* (Al2O3)0.312(Ta2O5)0.288(TiO2)0.4 glass: r2SCAN+rVV10 (remark: a learned potential made the glass; this method failed its lab check; its conductivities tend to be low) Allen–Feldman thermal conductivity κAF at 300 K 0.890 W/mK, heat diffusivity at 300 K 0.375 mm²/s